hybrid DFT (HSE06) predicts that Na2PbPuCl8 in P2/m has a computed least direct gap of 1.20 eV. hybrid DFT (HSE06) predicts that NaZn(CO3)(OH) in No. 7 has a computed least direct gap of 5.62 eV and a computed band gap with spin-orbit coupling of 5.62 eV. hybrid DFT (HSE06) predicts that CaMoF6 in C2/m has a computed least direct gap of 2.29 eV. hybrid DFT (HSE06) predicts that Hg2As3Cl in C2/c has a computed least direct gap of 1.91 eV, a computed band gap with spin-orbit coupling of 1.54 eV and a computed least direct gap with spin-orbit coupling of 1.91 eV. DFT (r2SCAN) predicts that CsKZnH4 in No. 63 has a computed least direct gap of 3.84 eV. hybrid DFT (HSE06) gives Gd2AsO5 in P4/n a computed least direct gap of 4.37 eV. hybrid DFT (HSE06) predicts that Ca2YWO6 in No. 12 has a computed least direct gap of 1.56 eV. hybrid DFT (HSE06) predicts that CsCeS2 in No. 194 has a computed least direct gap of 2.86 eV. DFT (r2SCAN) gives RbSrAlF6 in No. 74 a computed least direct gap of 7.62 eV. r2SCAN+rVV10 gives BeSb2F12 in P1 a computed least direct gap of 5.53 eV and a computed band gap with spin-orbit coupling of 5.44 eV. r2SCAN+U predicts that Zn2Fe3RhO8 in R-3m has a computed least direct gap of 1.42 eV. GW (G0W0@r2SCAN) predicts that LaP2 in Cc has a computed least direct gap of 1.28 eV, a quasiparticle weight at valence top of 0.75, a quasiparticle weight at conduction bottom of 0.77, a computed band gap with spin-orbit coupling of 0.96 eV and a computed least direct gap with spin-orbit coupling of 1.28 eV. hybrid DFT (HSE06) predicts that RbAgBiF5 in C2/c has a computed least direct gap of 4.75 eV, a computed band gap with spin-orbit coupling of 4.09 eV and a computed least direct gap with spin-orbit coupling of 4.21 eV. GW (G0W0@r2SCAN) gives TiGeTe4 in Cmc21 a computed least direct gap of 0.66 eV, a quasiparticle weight at valence top of 0.71, a quasiparticle weight at conduction bottom of 0.69, a computed band gap with spin-orbit coupling of 0.46 eV and a computed least direct gap with spin-orbit coupling of 0.56 eV. hybrid DFT (HSE06) gives Na2InSbSe4 in No. 10 a computed least direct gap of 1.72 eV, a computed band gap with spin-orbit coupling of 0.90 eV and a computed least direct gap with spin-orbit coupling of 1.67 eV. hybrid DFT (HSE06) predicts that Cu2ZnO2 in P41212 has a computed least direct gap of 1.76 eV. DFT (r2SCAN) predicts that AgMg2AlS4 in I-42m has a computed least direct gap of 3.17 eV. hybrid DFT (HSE06) predicts that MgHgF6 in No. 148 has a computed least direct gap of 2.94 eV and a computed band gap with spin-orbit coupling of 2.39 eV. hybrid DFT (HSE06) gives Magnéli phase Ti9O17 a computed least direct gap of 1.30 eV. hybrid DFT (HSE06) predicts that PdSe2Br2 in C2/m has a computed least direct gap of 0.56 eV, a computed band gap with spin-orbit coupling of 0.35 eV and a computed least direct gap with spin-orbit coupling of 0.49 eV. hybrid DFT (HSE06) predicts that BaAg2S2 in No. 164 has a computed least direct gap of 1.97 eV and a computed band gap with spin-orbit coupling of 1.96 eV. DFT (r2SCAN) gives strontium dichromate in No. 137 a computed least direct gap of 2.83 eV. hybrid DFT (HSE06) gives C10H8N2O4 in No. 15 a computed least direct gap of 3.70 eV and a computed band gap with spin-orbit coupling of 3.66 eV. hybrid DFT (HSE06) gives ZnVAsO6 in No. 163 a computed least direct gap of 2.86 eV and a computed band gap with spin-orbit coupling of 2.72 eV.